Simulation summary

| formula | space group | system | experimental value | method | remark | formation enthalpy [eV atom⁻¹] |
|---|---|---|---|---|---|---|
| Sn2SeS3 | P-1, #2 | - | - | r²SCAN+rVV10 | - | -0.49 |
| SiSe2 | I-42d, #122 | - | SiSe2 (phase not stated): formation enthalpy -177.6 kJ/mol (single crystal, 298.15 K, fluorine combustion calorimetry) | HSE | - | -0.52 |
| KTiCd5 | P1, #1 | - | - | r²SCAN | - | -0.06 |
| Sc2RhGa | P4/mmm, #123 | - | - | r²SCAN | - | -0.85 |
| Ca6PtO8 | Fm-3m, #225 | - | - | r²SCAN | - | -2.76 |
| Cs3BiO4 | Imm2, #44 | - | - | r²SCAN+rVV10 | - | -1.40 |
| KIF6 | R-3 | - | - | r²SCAN+D4 | - | -2.08 |
| Hf2Zr2RuRh3 | Cm, #8 | - | - | r²SCAN | - | -0.85 |
| V4ZnC2P | P-6m2, #187 | - | - | r²SCAN+D3(BJ)-ATM | - | -0.64 |
| BaAg3GaSe4 | C2/m, #12 | - | - | r²SCAN | - | -0.81 |
| CoRh2S4 | Fd-3m, #227 | - | - | BLYP | doubtful: it includes the strain energy of another functional's geometry | -0.48 |
| Ag4AlGa3Se8 | C2, #5 | - | - | OFR2 | doubtful: it includes the strain energy of another functional's geometry | -0.51 |
| La5AsSe4 | I4/mmm, #139 | - | - | r²SCAN+rVV10 | - | -2.21 |
| Ba2BiSbO6 | R-3, #148 | - | - | LDA | - | -2.37 |
| MgTiTeO6 | P4_2nm, #102 | - | - | r²SCAN+U | - | -2.37 |
| CuGeSiP3 | Cm, #8 | - | - | r²SCAN | - | -0.20 |
| Ag2AuBr6 | P2_1/c, #14 | - | - | r²SCAN+rVV10 | - | -0.28 |
| HfGa5 | Cmmm, #65 | - | - | vdW-DF3-opt2 | - | -0.16 |
| La4NiBr5 | Immm | - | - | r²SCAN+rVV10 | - | -1.64 |
| Hf2Rh5PtB | I4mm, #107 | - | - | r²SCAN | - | -0.95 |
| Na4H4TeS3 | Cm, #8 | - | - | MS1 | doubtful: it includes the strain energy of another functional's geometry | -0.53 |
| DyFe6Ga6 | Immm, #71 | - | - | r²SCAN | - | -0.28 |
| YSc2Sn | Cmcm, #63 | - | - | r²SCAN | - | -0.55 |
| MgGeO3 | R3, #146 | R3 order with 62% unlike pairs | MgGeO3 (phase not stated): formation enthalpy -1208.3 kJ/mol (298 K) | HSE | - | -2.13 |